First-principles data

r2SCAN+rVV10 run on Cd2SnSe4 in P1 finished: total magnetic moment = 0.00 μB/formula unit